r2SCAN+rVV10 run on barium copper arsenide (Ba3Cu2As4) (No. 12), (001)-oriented surface, As termination above Ba finished: outward displacement of the outermost As atoms relative to the slab centre = -0.01 Å
perturbation theory (r2SCAN) run on Ag1 Ba1 F1 Se1 (No. 129), temperature: 300, bands: hse06, carriers: electrons, doping: 19 finished: optical dielectric constant (AMSET input) = 5.1
r2SCAN+rVV10 run on cesium gadolinium telluride (CsGdTe2) (No. 166) finished: magnitude of the Gd quadrupole coupling constant = 34.5 MHz, highest Gd NQR frequency = 17.2 MHz, electric field gradient (EFG) Vzz at tellurium nuclei = -0.57 ×10²¹ V/m², Te quadrupolar asymmetry parameter ηQ = 0.06
r²SCAN run on Ti12Sb3Te (Pmmm) finished: closest Ti–Ti contact distance = 2.58 Å, distance between the nearest titanium and antimony atoms = 2.90 Å, distance between the nearest titanium and tellurium atoms = 2.91 Å